Computed values

Crystal & Space group & Functional & Computed monolayer Eg,dir − Eg [eV] & Monolayer ionization potential [eV] & Vacuum level offset ΔE_vac between the two sides of an isolated layer [eV] & Computed ΔEg (free-standing 1L − bulk) [eV] & net sheet magnetisation of a free-standing layer [μB per nm²] \\
\hline
Si₂O₃Br₂ & C2 & rev-vdW-DF2 & 0.00 & 7.59 & 0.00 & 0.43 & 0 \\
LuOCl (lutetium oxychloride) & R-3m & rev-vdW-DF2 & 0.46 & 8.03 & 0.00 & 0.14 & 0 \\
InOBr (indium oxybromide) & Pmmn & optB86b-vdW & 0.08 & 7.27 & 0.00 & 0.35 & 0 \\
TeI (tellurium monoiodide) & R-3m & optB86b-vdW & 0.12 & 5.97 & 0.00 & 0.52 & 0 \\
BeCl2 & P-3m1 & vdW-DF3-opt2 & 0.42 & 7.80 & 0.00 & 0.10 & 0 \\
MgNH (magnesium imide) & P4/nmm & rev-vdW-DF2 & 0.00 & 4.63 & 0.00 & 0.49 & 0 \\
GeAs & P63mc & r²SCAN+D4 & 0.48 & 5.44 & 0.13 & 1.28 & 0 \\